Within r2SCAN+rVV10, La₃SbO (space group Pm3̄m) is found to have an elongation of the equilibrium shape of 1, a flatness of the equilibrium shape of 1, a share of the equilibrium shape on its main form of face of 31 %, a mean surface energy of the equilibrium shape of 0.943 J/m², a formation energy of a 5 nm particle of -1.619 eV per atom and a sphericity of the equilibrium shape of 0.96.

V_Be in BeMgSe₂ (space group I4̄2d) was studied in r2SCAN with HSE06 band edges, where its transition level above valence band (-1/-2) equals 1.88 eV and its transition level below conduction band (-1/-2) equals 1.77 eV.